According to PBEsol+DMFT, MnNiPd6S8 in P2/m (+1% uniaxial strain along [100], other dimensions held) has a long-time d-shell moment in the paramagnet (maximum over sites) of 4.130 μ_B and a maximum equal-time d-shell moment of 4.222 μ_B.
At the DFT (r2SCAN) level, Fe2Pt3Rh in Cmmm shows a Fe-site Vzz of 1.99 ×10²¹ V/m², a η of the EFG at Fe of 0.23 and a Rh-site Vzz of -1.40 ×10²¹ V/m².
At the HSE06 with spin–orbit coupling level, holes in clinopyroxene zinc metasilicate shows a Seebeck coefficient S at T = 600 K and doping concentration 1e+18 cm⁻³ of 817 μV K⁻¹, a Seebeck coefficient S at T = 600 K and doping concentration 1e+19 cm⁻³ of 618 μV K⁻¹, a Seebeck coefficient S at T = 600 K and doping concentration 1e+20 cm⁻³ of 421 μV K⁻¹ and a Seebeck coefficient S at T = 600 K and doping concentration 1e+21 cm⁻³ of 230 μV K⁻¹.
According to MACE-MPA-0 (machine-learned potential), C2KNaPd in P3m1 has a second-order elastic constant C11 of 36.54 GPa, a second-order elastic constant C12 of 24.05 GPa, a second-order elastic constant C13 of 14.45 GPa, a second-order elastic constant C33 of 282.9 GPa and a second-order elastic constant C44 of 2.42 GPa.
According to DFT (r2SCAN), Na2O7Si2Zn2 in Ama2 (at 600 K) has a cubic-to-harmonic force ratio in percent at classical thermal displacements of 22, a four-phonon scattering as a percentage of all scattering of heat-carrying phonons of 25 and a percentage contribution of tunneling to thermal conductivity of 37.
According to r²SCAN+U, Cl6LaPuRb in P-31c has a Rb-site Vzz of 0.38 ×10²¹ V/m², a η of the EFG at Rb of 0.00, a Rb NQCC (absolute value) of 1.22 MHz, a highest nuclear quadrupole resonance frequency of rubidium of 0.612 MHz, a La-site Vzz of 2.60 ×10²¹ V/m² and a η of the EFG at La of 0.00.
According to r²SCAN+rVV10, Mo3NaSe3 in P63/m has a volumetric mass density of 6.28 g/cm3, an E_compound − E_competing phases of -29 meV/atom and a cohesive energy (E_coh) of 4.63 eV/atom.
At the hybrid DFT (HSE06) level, N2PuSr in P63/mmc shows a calculated VBM–CBM gap of 1.19 eV.
According to hybrid DFT (HSE06), the (110) facet of Co2N4Sr5 in P4/ncc (half a layer of Sr termination above CoN2, from the bulk band edges) has a surface ionization energy of 3.85 eV.
At the r²SCAN+rVV10 level, C12H12Cu3N8 in P-1 shows a fully spin-polarised energy range at the top of the valence band of 0.07 eV and an energy separation between the spin-up and spin-down conduction band minima of 2.02 eV.
According to r²SCAN with HSE06's shift, non-crystalline Si0.55B0.45O0.944N0.554 (remark: a learned potential made the glass) has a calculated Tauc-plot optical bandgap of 5.121 eV and a n(633 nm) of 1.667.
According to DFT (r2SCAN), Al15Ir7Ti8 in Imm2 has a maximum ρλ over the transport axes of 43.9 ×10⁻¹⁶ Ω m².